We ran GGA-PBE on InLi7O4 in C2/m, monoclinic and found that its cell volume (24 atoms) is 315.6 Å³.
When InGaPAs in R3m, rhombohedral is calculated with GGA-PBEsol, the unit cell volume (hexagonal axes) is 288.4 Å³ and the number of formula units Z is 3.
We ran PET-OMat-S (machine-learned potential) on periclase (magnesium monoxide) and found that its unit cell volume is 77.11 Å³ and its number of formula units Z is 4.
When Ra(OH)2·H2O in P2_1/m, monoclinic is calculated with r²SCAN, the cell volume V is 182.4 Å³ and the number of formula units Z is 2.